DFT results

Within DFT-PBEsol, PtAgRu6 (P2/m) is found to have a unit cell volume (Z = 1) of 111.6 Å³. Within DFT-r2SCAN, orthorhombic ZrAsTe (Immm) is found to have a volume of the unit cell (Z = 4) of 289.7 Å³. Within DFT-r2SCAN, tetragonal Ca₂MgMn₂P₂O₂ (I4/mmm) is found to have a unit cell volume of 276.3 Å³ and a number of formula units Z of 2. Within DFT-r2SCAN, tetragonal Y₃InN₄ (I4/mmm) is found to have a unit cell volume of 227.6 Å³ and a number of formula units Z of 2. Within DFT-r2SCAN, rhombohedral Na₂WO₄ (R3̄) is found to have a cell volume (hexagonal axes, Z = 18) of 2292 Å³ and a volume per atom of 18.19 Å³. hexagonal TmTa₃B₈ (P6/mmm) was studied in DFT-r2SCAN, where its volume of the unit cell (12 atoms) equals 115.0 Å³. Within DFT-r2SCAN, orthorhombic Ti₃NbMn₄ (Fmmm) is found to have a cell volume V (Z = 8) of 850.7 Å³ and a volume per atom of 13.29 Å³. Within DFT-PBEsol, tetragonal MgC₂ (I4/mmm) is found to have a volume of the unit cell (6 atoms) of 71.92 Å³. monoclinic Na₂Li₂Rh₄Pd₈Ge₃Si₃ (C2/m) was studied in DFT-r2SCAN, where its cell volume V (44 atoms) equals 627.4 Å³ and its volume per atom equals 14.26 Å³. orthorhombic HfNb (Cmmm) was studied in DFT-r2SCAN, where its unit cell volume equals 79.25 Å³, its number of formula units Z equals 2 and its volume per atom equals 19.81 Å³. Within DFT-r2SCAN, monoclinic WNb₁₀ (C2/m) is found to have a unit-cell volume (Z = 2) of 391.4 Å³. Within DFT-r2SCAN, hexagonal Tm₄MgS₇ (P6₃) is found to have a unit cell volume (Z = 2) of 572.6 Å³.